First-principles data

Crystal	Symmetry	Case	Method	Zero-frequency refractive index n(0) from HSE06 bands in the IPA	Static birefringence Δn (HSE06, IPA)
TlMnBr3	Pnma	wavelength: 193	HSE06 with independent particles, at long wavelengths	2.09	0.013